First-principles data

| Crystal | Theory | Result |
|---|---|---|
| tetragonal CdZnTe<sub>2</sub>(001) [zincblende (100)] deposited on tetragonal AgLaOS(001) | r2SCAN+rVV10 | shortest interatomic distance across the interface 2.23 Å |
| tetragonal NbAs(001) deposited on hexagonal Pt<sub>2</sub>Ge(10-11) | r2SCAN+rVV10 | shortest interatomic distance across the interface 2.67 Å |
| hexagonal WB<sub>2</sub>(0001) deposited on trigonal PtS<sub>2</sub>(0001) | r2SCAN+rVV10 | shortest interatomic distance across the interface 2.40 Å; interface dipole barrier -0.59 eV |
| fcc Pt(100) deposited on C-type Lu<sub>2</sub>O<sub>3</sub>(100) | r2SCAN+rVV10 | shortest interatomic distance across the interface 2.03 Å; interface dipole barrier 0.833 eV |
| hexagonal PtSb(10-10) deposited on orthorhombic PdS<sub>2</sub>(001) | r2SCAN+rVV10 | shortest interatomic distance across the interface 3.14 Å; interface dipole barrier -0.16 eV |
| fluorite-type NiSi<sub>2</sub>(111) deposited on tetragonal Ca<sub>4</sub>As<sub>2</sub>O(001) | r2SCAN+rVV10 | shortest interatomic distance across the interface 2.60 Å; interface dipole barrier 1.79 eV |
| cubic ZrIr<sub>3</sub>(111) deposited on hexagonal MoTe<sub>2</sub>(0001) | r2SCAN+rVV10 | shortest interatomic distance across the interface 2.64 Å; interface dipole barrier 0.58 eV |
| hexagonal WN(10-10) deposited on orthorhombic Pd<sub>3</sub>S(001) | r2SCAN+rVV10 | shortest interatomic distance across the interface 2.03 Å |
| P63/mmc Ti2AlN(0001) on P3121 GeO2(10-11) | r2SCAN+rVV10 | shortest interatomic distance across the interface 1.96 Å; interface dipole barrier 0.65 eV |
| pyrite CoS<sub>2</sub>(100) deposited on monoclinic InGa<sub>3</sub>N<sub>4</sub>(010) [wurtzite (11-20)] | r2SCAN+rVV10 | shortest interatomic distance across the interface 2.08 Å; interface dipole barrier 0.29 eV |
| antifluorite Rh<sub>2</sub>P(111) deposited on tetragonal Bi<sub>2</sub>O<sub>2</sub>Se(101) | r2SCAN+rVV10 | shortest interatomic distance across the interface 2.40 Å |
| tetragonal ZnSiAs<sub>2</sub>(100) deposited on tetragonal ZnSnP<sub>2</sub>(100), coincidence cell 3 | r2SCAN+rVV10 | shortest interatomic distance across the interface 2.32 Å |
| Fm-3m Ir2P(111) on I-42d AgGaSe2(110) | r2SCAN+rVV10 | shortest interatomic distance across the interface 2.46 Å; interface dipole barrier 0.06 eV |
| marcasite-type NiSb<sub>2</sub>(010) deposited on cubic CeO<sub>2</sub>(110) | r2SCAN+rVV10 | shortest interatomic distance across the interface 2.09 Å; interface dipole barrier 1.27 eV |
| tetragonal Ti<sub>5</sub>Se<sub>4</sub>(110) deposited on rock-salt KH(100) | r2SCAN+rVV10 | shortest interatomic distance across the interface 1.86 Å; interface dipole barrier 2.03 eV |
| fcc Ni(100) deposited on tetragonal NbAs(001) | r2SCAN+rVV10 | shortest interatomic distance across the interface 2.60 Å |